Calculated properties

* CoNb [Pm3̄m]: r2SCAN unit-cell volume 29.26 Å³, number of atoms in the cell 2
* ordered Si₂.₅Ge₀.₅C₂ [Cm]: PET-OMAD-S (machine-learned potential) unit cell volume (20 atoms) 247.7 Å³
* Cu₂NiPbS₄ [I4̄]: PBEsol conventional cell volume 305.6 Å³, number of atoms in the cell 16, volume per atom 19.10 Å³
* ordered In₀.₅Ga₀.₅N [P3m1]: PET-MAD-S 1.6 (machine-learned potential) volume of the conventional unit cell 53.77 Å³, number of atoms in the cell 4
* ordered Mg₀.₅Cd₀.₅PtO₃ [R3]: r2SCAN volume of the unit cell (hexagonal axes) 335.0 Å³, number of atoms in the cell 30, volume per atom 11.17 Å³
* CGe₃Pb₄ [P4̄m2]: rev-vdW-DF2 volume of the unit cell (Z = 1) 237.2 Å³, volume per atom 29.65 Å³
* Pd2SnSi [P21/m]: r2SCAN unit cell volume 138.8 Å³, number of formula units Z 2
* CaIr₄Y [F4̄3m]: r2SCAN volume of the unit cell (24 atoms) 427.2 Å³
* C30H20 [P-1]: r²SCAN+D4 volume of the unit cell (Z = 2) 973.2 Å³, volume per atom 9.732 Å³
* hexagonal Mg₂Ni: r2SCAN unit cell volume (18 atoms) 301.0 Å³
* BeCa₂Ge₂O₇ [P4̄2₁m]: r2SCAN unit-cell volume (Z = 2) 294.2 Å³
* C₃Ti₂V₂ [C2/m]: PET-MAD-S 1.6 (machine-learned potential) conventional cell volume (Z = 2) 150.8 Å³
* BeHg₂SSe₂ [Imm2]: HSE06 volume of the unit cell (Z = 2) 283.4 Å³, volume per atom 23.61 Å³
* cinnabar-type mercury selenide [P3₁21]: r²SCAN+rVV10 unit-cell volume (6 atoms) 156.7 Å³
* GaPt₃Y₄ [Pmm2]: PET-OMAD-S (machine-learned potential) cell volume V (Z = 1) 174.1 Å³, volume per atom 21.77 Å³
* S₄WZr [P2/m]: HSE06+D3(BJ) unit-cell volume 109.8 Å³, number of formula units Z 1
* AuCuSb [F-43m]: LDA unit cell volume (12 atoms) 234.0 Å³
* AsGeZr [P4/nmm]: r2SCAN volume of the unit cell (6 atoms) 113.6 Å³, volume per atom 18.93 Å³
* HfNi₃PdSb₄Ti₂ [Pm]: HSE03 cell volume V (11 atoms) 202.7 Å³
* Ca₂Cu₂Ga [C2/m]: r2SCAN volume of the unit cell 205.0 Å³, number of formula units Z 2
* Cu2WO4 [I41/amd]: r2SCAN unit cell volume 419.7 Å³, number of formula units Z 4
* spinel zinc indate: HSE06 unit cell volume (Z = 8) 710.6 Å³
* As₇BIn₆ [R3m]: GFN1-xTB (tight binding) conventional cell volume (hexagonal axes, Z = 3) 1087 Å³
* Ca2Ag2ZrSe4S [Cm]: HSE06 volume of the unit cell 472.2 Å³, number of atoms in the cell 20
* Fe₃O₆V [Pna2₁]: r2SCAN unit cell volume 419.6 Å³, number of atoms in the cell 40
* BiSSb₃SeTe₄ [Cm]: SevenNet-l3i5+D3(BJ) (machine-learned potential) unit-cell volume 590.9 Å³, number of formula units Z 2
* TlSe [Fm-3m]: r2SCAN cell volume 217.6 Å³, number of formula units Z 4
* Cd₂Se₄SnZn [P1]: r2SCAN cell volume (Z = 2) 440.0 Å³
* Ag2Sn2Se3 [R-3m]: PBE volume of the unit cell (hexagonal axes) 533.4 Å³, number of atoms in the cell 21, volume per atom 25.40 Å³
* AuCsPb₂Rb₂Sn₂ [Pmmn]: r²SCAN+rVV10 cell volume V (16 atoms) 637.8 Å³, volume per atom 39.86 Å³
* Sn4S2SeTe [C2/m]: r2SCAN unit cell volume 432.5 Å³, number of atoms in the cell 16
* Tl₃AsSe₃ (thallium arsenic selenide) [R3m]: SCAN unit cell volume (hexagonal axes) 627.0 Å³, number of atoms in the cell 21